Compound & Space group & Case & lab value & Theory & Remark & Magnetization M [μB/atom] \\
\hline
TiV2Cu & P4mm & - & - & DFT-r2SCAN & - & 0.0 \\
MoSe3TeV & P3m1 & - & - & DFT-r2SCAN & - & 0.2 \\
ClO3SnTb & C2/m & - & - & r²SCANh & 4f moments left out & 0.0 \\
Sc6Ru4FeCo & P4/mmm & +3% uniaxial strain along [100] & - & DFT-r2SCAN & - & 0.2 \\
GeMn3 & Pm-3m & +4.5% shear, axes [001] and [110] & unstrained GeMn3 (D0_22, I4/mmm): saturation moment per atom = 0.23 μB (298 K, composition Mn3.4Ge) & mBEEF & - & 1.8 \\
ScAlCO & P63mc & - & - & DFT-r2SCAN & - & 0.0 \\
InLiTe2 & I-42d & - & - & HSE06+D3 & - & 0.0 \\
BaFeLaO4 & I4mm & - & - & r²SCAN+U & - & 0.0 \\
SSe7TiV3 & Pm & - & - & rev-vdW-DF2 & - & 0.2 \\
Co2InLa2 & Pbam & - & - & DFT-r2SCAN & - & 0.0 \\
CaLu2ZrSeS5 & Cm & - & - & DFT-r2SCAN & - & 0.0 \\
B2 NiAl & Pm-3m & - & - & DFT-r2SCAN & - & 0.0 \\
Cs2In2Al & Immm & - & - & r²SCAN+rVV10 & - & 0.0 \\
K2PuI4Br2 & C2/m & - & - & r²SCAN+U & - & 0.0 \\
Br5KPu & C2/c & - & - & r²SCAN+U & - & 0.6 \\
Mn12Os17 & I-43m & - & - & DFT-r2SCAN & - & 0.0 \\
IO4Te2 & P-1 & - & - & r²SCAN+rVV10 & - & 0.0 \\
FeNi4Pd2Pt & Pm & - & - & DFT-r2SCAN & - & 0.9 \\
Ni & Fm-3m & +1.5% uniaxial strain parallel to [111] & unstrained Ni (Fm-3m): saturation moment per atom = 0.6 μB (bulk value) & r²SCAN+SOC & - & 0.7 \\
AuMgMn2N & P4/mmm & - & - & DFT-r2SCAN & - & 0.0 \\
FePuRbSe3 & P2_1/m & - & - & r²SCAN+rVV10 & - & 0.0 \\
K2MnNp2Se6 & C2/m & - & - & r²SCAN+rVV10 & - & 0.0 \\
θ-Fe4Al13 & C2/m & - & - & vdW-DF2 & - & 0.0 \\
Ca3S16Ti8 & C2/m & - & - & DFT-r2SCAN & - & 0.2 \\
AsCoNi & Amm2 & - & - & DFT-r2SCAN & - & 0.0 \\
B2Fe3Tl2 & Cmmm & - & - & SCAN+rVV10 & - & 0.8 \\
BiCu2MnSe4 & I-42m & - & - & DFT (LDA) & - & 0.5 \\
Al4SiTe4 & I-4 & - & - & HSEsol & - & 0.0 \\
HfNZr4 & C2/c & - & - & DFT-r2SCAN & - & 0.0 \\
AsClSr2 & R-3m & - & - & r²SCAN+rVV10 & - & 0.0 \\
rock-salt SrS & Fm-3m & - & - & HSE06+D3 & - & 0.0 \\
BaO3Tc & Pm-3m & - & - & DFT-HSE06 & - & 0.0 \\